CoTa2O6 in P42/mnm was studied in PBE0 (remark: in its own antiferromagnetic order), where its total magnetization equals 0.00 μB per formula unit.
EuRh₂P₂ in I4/mmm, tetragonal was studied in DFT (r2SCAN), where its total spin moment per formula unit equals 0.00 μB.
Within hybrid DFT (HSE06), BaGa₂SiSe₆ in P1, triclinic is found to have a total magnetization of 0.00 μB per formula unit.
KTiTe₂ in R3m, rhombohedral was studied in DFT (r2SCAN) (remark: other calculations of this phase find no net moment), where its magnetic moment per formula unit equals 1.0 μB.